Computed values

CaSbO2Br (P21/m); r2SCAN; hole mass mh at 11 degrees from [10−1]: 0.77 mₑ; b-axis hole effective mass: 1.2 mₑ; hole mass mh at 19 degrees from [101]: 1.6 mₑ
RbMgCrCl6 (P312); r2SCAN+U+rVV10; basal-plane hole effective mass: 7.4 mₑ; hole effective mass along the c axis: 12 mₑ
Gd2UN4 (Pbam); r2SCAN; hole effective mass along the c axis: 1.2 mₑ; b-axis hole effective mass: 1.2 mₑ; hole effective mass along [100]: 1.9 mₑ
AcHI2 (R3m); r2SCAN+rVV10; basal-plane hole effective mass: 1.7 mₑ; hole effective mass along the c axis: 2.9 mₑ
LiCuPaS3 (P21/m); r2SCAN; b-axis hole effective mass: 0.67 mₑ; effective mass of holes along c*: 43 mₑ
NiSnF4 (C2/c); r2SCAN+U; mh* (9° from c*): 3.9 mₑ; b-axis hole effective mass: 4.2 mₑ; hole band mass in a direction inclined at 9° to [100]: 13 mₑ
C12H17KO (P21); r2SCAN+rVV10; b-axis hole effective mass: 3.2 mₑ; hole effective mass along a*: 22 mₑ
C10H11Cl4GaN2 (Cmc21); r2SCAN+rVV10; hole effective mass along [100]: 1.8 mₑ; b-axis hole effective mass: 2.0 mₑ; hole effective mass along the c axis: 14 mₑ
BaCa2Ge3O9 (P-1); r2SCAN; hole mass mh at 8 degrees from [110]: 4.1 mₑ; hole mass mh at 17 degrees from [01−1]: 31 mₑ; valence-band hole effective mass at an angle of 30° to the reciprocal axis a*: 39 mₑ
Bi4O3(BO3)2 (P21/c); r2SCAN; valence-band hole effective mass at an angle of 6° to the reciprocal axis a*: 4.1 mₑ; effective mass of holes at 6° to the c-axis: 5.5 mₑ; b-axis hole effective mass: 8.6 mₑ
SrCm2O4 (Cmcm); r2SCAN; hole effective mass along [100]: 4.7 mₑ; hole effective mass along the c axis: 8.3 mₑ; b-axis hole effective mass: 24 mₑ
Tl4PaSe4 (C2/m); r2SCAN+rVV10; b-axis hole effective mass: 24 mₑ
Rb2Y2ZrSe6 (C2/m); r2SCAN+rVV10; b-axis hole effective mass: 0.46 mₑ; hole effective mass along [100]: 0.47 mₑ; effective mass of holes along c*: 13 mₑ
Tl2Sm2NpS6 (C2/m); r2SCAN+rVV10; hole mass mh at 7 degrees from [10−1]: 1.1 mₑ; b-axis hole effective mass: 2.6 mₑ; hole mass mh at 13 degrees from [101]: 3.1 mₑ
SrGe2As2 (P42mc); r2SCAN+rVV10; basal-plane hole effective mass: 0.28 mₑ; hole effective mass along the c axis: 0.29 mₑ
C18H10Cl2O2S2 (P-1); r2SCAN+rVV10; valence-band hole effective mass at an angle of 19° to the reciprocal axis a*: 6.4 mₑ; hole mass mh at 9 degrees from [1−1−1]: 19 mₑ